{"compound": "trigonal Cs2RuAsH6", "space_group": "P-3m1", "method": "r2SCAN meta-GGA", "unit cell volume [Å³]": 176.5, "number of formula units Z": 1, "volume per atom [Å³]": 17.65}
{"compound": "monoclinic Li3CdGa", "space_group": "P21/m", "method": "r2SCAN meta-GGA", "volume of the conventional unit cell [Å³]": 166.5, "number of atoms in the cell": 10, "volume per atom [Å³]": 16.65}
{"compound": "monoclinic MnPS3", "space_group": "C2/m", "method": "rev-vdW-DF2", "unit cell volume (Z = 4) [Å³]": 402.2, "volume per atom [Å³]": 20.11}
{"compound": "trigonal ZrNb2MoS8", "space_group": "P3m1", "method": "rVV10", "cell volume V (12 atoms) [Å³]": 245.3}
{"compound": "orthorhombic CrGa", "space_group": "Cmcm", "method": "GGA-PBEsol", "cell volume V [Å³]": 102.7, "number of atoms in the cell": 8}
{"compound": "tetragonal Sr2MgWO6", "space_group": "I4/m", "method": "GGA-PBE", "volume of the unit cell [Å³]": 254.2, "number of formula units Z": 2}
{"compound": "Au5Cu", "space_group": "P-62m", "method": "r2SCAN meta-GGA", "volume of the unit cell [Å³]": 100.2, "number of formula units Z": 1}
{"compound": "cubic Mn4FeRu3Ni4Al4", "space_group": "P-43m", "method": "HSE06 hybrid DFT", "remark": "doubtful", "volume of the conventional unit cell (Z = 1) [Å³]": 210.9}
{"compound": "tetragonal Ti4CS", "space_group": "I-4m2", "method": "PET-OMat-S (machine-learned potential)", "volume of the unit cell (12 atoms) [Å³]": 184.4}
{"compound": "orthorhombic LuIrGe", "space_group": "Pnma", "method": "GGA-PBEsol", "cell volume (Z = 4) [Å³]": 209.4}
{"compound": "monoclinic CaHg(SeO3)2", "space_group": "P21/c", "method": "r2SCAN meta-GGA", "unit cell volume [Å³]": 319.8, "number of formula units Z": 2}
{"compound": "W2Co8NiGa", "space_group": "P3m1", "method": "MACE-MPA-0 (machine-learned potential)", "unit cell volume (Z = 1) [Å³]": 142.1}
{"compound": "triclinic SbB2O2F5", "space_group": "P1", "method": "r2SCAN+rVV10", "cell volume [Å³]": 131.7, "number of atoms in the cell": 10}
{"compound": "trigonal WSnS3Se", "space_group": "P3m1", "method": "PBE+D3(BJ)", "unit cell volume [Å³]": 121.5, "number of formula units Z": 1}
{"compound": "rhombohedral HfPt2Te6", "space_group": "R-3", "method": "vdW-DF3-opt2", "remark": "doubtful: it relaxed to a cell whose proportions differ from the given one's by over 8%", "cell volume (hexagonal axes) [Å³]": 747.8, "number of formula units Z": 3}
{"compound": "monoclinic NdAsS", "space_group": "C2/m", "method": "GGA-PBE", "conventional cell volume (Z = 4) [Å³]": 274.3, "volume per atom [Å³]": 22.86}